r²SCAN predicts that SrGeTeO₆ (#149) (evaluated at temperature T = 600 K) has a median phonon mean free path for heat conduction of 15 nm, a median heat-carrier speed of 3.1 km/s and a median phonon scattering time for heat-carrying modes of 5.4 ps.

r²SCAN predicts that CaCoOS (#186) (evaluated at temperature T = 300 K) has a median phonon mean free path for heat conduction of 26 nm, a median heat-carrier speed of 2.9 km/s and a median phonon scattering time for heat-carrying modes of 8.1 ps.

r2SCAN+U gives Ba₂YFeO₆ (#225) (evaluated at temperature T = 300 K) a median phonon mean free path for heat conduction of 36 nm, a median heat-carrier speed of 2.9 km/s and a median phonon scattering time for heat-carrying modes of 11 ps.

r²SCAN predicts that ZnBeS₂ (#8) (evaluated at temperature T = 600 K) has a median phonon mean free path for heat conduction of 81 nm, a median heat-carrier speed of 3.4 km/s and a median phonon scattering time for heat-carrying modes of 21 ps.

r2SCAN+U gives MgNiGe₂O₆ (#15) (evaluated at temperature T = 600 K) a median phonon mean free path for heat conduction of 24 nm, a median heat-carrier speed of 3.2 km/s and a median phonon scattering time for heat-carrying modes of 6.8 ps.

r2SCAN+rVV10 predicts that GaGeSe₃ (#162) (evaluated at temperature T = 300 K) has a median phonon mean free path for heat conduction of 31 nm, a median heat-carrier speed of 2.4 km/s and a median phonon scattering time for heat-carrying modes of 9.6 ps.

r²SCAN gives KSi₂N₃ (#36) (evaluated at temperature T = 600 K) a median phonon mean free path for heat conduction of 59 nm, a median heat-carrier speed of 5.2 km/s and a median phonon scattering time for heat-carrying modes of 9.4 ps.

r2SCAN+U predicts that Mg2MnTaO6 (P1) (at 600 K) has a median phonon mean free path for heat conduction of 21 nm, a median heat-carrier speed of 3.6 km/s and a median phonon scattering time for heat-carrying modes of 5.2 ps.

r²SCAN predicts that Y₃AlO₆ (#36) (evaluated at temperature T = 300 K) has a median phonon mean free path for heat conduction of 42 nm, a median heat-carrier speed of 3.5 km/s and a median phonon scattering time for heat-carrying modes of 9.4 ps.

r2SCAN+rVV10 predicts that La₂GeI₂ (#164) (evaluated at temperature T = 300 K) has a median phonon mean free path for heat conduction of 34 nm, a median heat-carrier speed of 1.6 km/s and a median phonon scattering time for heat-carrying modes of 18 ps.

r²SCAN gives Na2Mo2O7 (Cmce) (at 300 K) a median phonon mean free path for heat conduction of 7.6 nm, a median heat-carrier speed of 2.3 km/s and a median phonon scattering time for heat-carrying modes of 3.7 ps.

r2SCAN+rVV10 predicts that shcherbinaite (V₂O₅) (evaluated at temperature T = 600 K) has a median phonon mean free path for heat conduction of 5.0 nm, a median heat-carrier speed of 3.3 km/s and a median phonon scattering time for heat-carrying modes of 1.5 ps.

r²SCAN gives TaPd (#129) (evaluated at temperature T = 600 K) a median phonon mean free path for heat conduction of 9.3 nm, a median heat-carrier speed of 2.0 km/s and a median phonon scattering time for heat-carrying modes of 4.9 ps.

r2SCAN+rVV10 gives AgInTeSe (#24) (evaluated at temperature T = 300 K) a median phonon mean free path for heat conduction of 13 nm, a median heat-carrier speed of 1.4 km/s and a median phonon scattering time for heat-carrying modes of 8.4 ps.

r2SCAN+U gives CoMnWO₆ (#163) (evaluated at temperature T = 600 K) a median phonon mean free path for heat conduction of 23 nm, a median heat-carrier speed of 3.0 km/s and a median phonon scattering time for heat-carrying modes of 5.6 ps.

r2SCAN+rVV10 gives GaPSe4 (I-4) (at 300 K) a median phonon mean free path for heat conduction of 39 nm, a median heat-carrier speed of 1.8 km/s and a median phonon scattering time for heat-carrying modes of 19 ps.

r²SCAN predicts that BiHfIrO₆ (#163) (evaluated at temperature T = 600 K) has a median phonon mean free path for heat conduction of 6.2 nm, a median heat-carrier speed of 2.0 km/s and a median phonon scattering time for heat-carrying modes of 2.9 ps.

r²SCAN predicts that RbAuO₂ (#63) (evaluated at temperature T = 600 K) has a median phonon mean free path for heat conduction of 4.9 nm, a median heat-carrier speed of 3.2 km/s and a median phonon scattering time for heat-carrying modes of 1.2 ps.

r²SCAN predicts that Gd₄Hf₃O₁₂ (#2) (evaluated at temperature T = 600 K) has a median phonon mean free path for heat conduction of 33 nm, a median heat-carrier speed of 2.8 km/s and a median phonon scattering time for heat-carrying modes of 8.6 ps.

r²SCAN predicts that ZnSc₂Se₄ (#227) (evaluated at temperature T = 600 K) has a median phonon mean free path for heat conduction of 39 nm, a median heat-carrier speed of 2.3 km/s and a median phonon scattering time for heat-carrying modes of 15 ps.

r²SCAN gives Sr₅Si₂N₆ (#15) (evaluated at temperature T = 600 K) a median phonon mean free path for heat conduction of 1.7 nm, a median heat-carrier speed of 1.8 km/s and a median phonon scattering time for heat-carrying modes of 1.2 ps.

r²SCAN predicts that Sr3SeO6 (P21/c) (at 300 K) has a median phonon mean free path for heat conduction of 7.9 nm, a median heat-carrier speed of 2.7 km/s and a median phonon scattering time for heat-carrying modes of 2.6 ps.

r2SCAN+rVV10 predicts that α-BeCl₂ (#72) (evaluated at temperature T = 300 K) has a median phonon mean free path for heat conduction of 8.8 nm, a median heat-carrier speed of 4.2 km/s and a median phonon scattering time for heat-carrying modes of 2.6 ps.

r2SCAN+U+rVV10 predicts that Mn₃PdO₈ (#166) (evaluated at temperature T = 600 K) has a median phonon mean free path for heat conduction of 43 nm, a median heat-carrier speed of 4.4 km/s and a median phonon scattering time for heat-carrying modes of 8.9 ps.

r2SCAN+U gives Ni₂FeNbO₆ (#146) (evaluated at temperature T = 600 K) a median phonon mean free path for heat conduction of 18 nm, a median heat-carrier speed of 3.6 km/s and a median phonon scattering time for heat-carrying modes of 4.1 ps.

r2SCAN+rVV10 predicts that ThOTe (#129) (evaluated at temperature T = 600 K) has a median phonon mean free path for heat conduction of 7.1 nm, a median heat-carrier speed of 2.1 km/s and a median phonon scattering time for heat-carrying modes of 4.6 ps.

r²SCAN gives NiPd₃S₄ (#84) (evaluated at temperature T = 600 K) a median phonon mean free path for heat conduction of 68 nm, a median heat-carrier speed of 2.6 km/s and a median phonon scattering time for heat-carrying modes of 24 ps.

r²SCAN predicts that Ti₅Si₄ (#62) (evaluated at temperature T = 600 K) has a median phonon mean free path for heat conduction of 22 nm, a median heat-carrier speed of 4.4 km/s and a median phonon scattering time for heat-carrying modes of 4.6 ps.

r2SCAN+U predicts that CrSiF₆ (#2) (evaluated at temperature T = 300 K) has a median phonon mean free path for heat conduction of 11 nm, a median heat-carrier speed of 2.9 km/s and a median phonon scattering time for heat-carrying modes of 3.5 ps.

r²SCAN predicts that MgScRhO₄ (#74) (evaluated at temperature T = 300 K) has a median phonon mean free path for heat conduction of 170 nm, a median heat-carrier speed of 3.5 km/s and a median phonon scattering time for heat-carrying modes of 43 ps.

r2SCAN+rVV10 predicts that high-pressure monoclinic NbS₃ (evaluated at temperature T = 600 K) has a median phonon mean free path for heat conduction of 23 nm, a median heat-carrier speed of 2.6 km/s and a median phonon scattering time for heat-carrying modes of 7.4 ps.

r²SCAN predicts that TaIrSi (#216) (evaluated at temperature T = 600 K) has a median phonon mean free path for heat conduction of 88 nm, a median heat-carrier speed of 2.6 km/s and a median phonon scattering time for heat-carrying modes of 27 ps.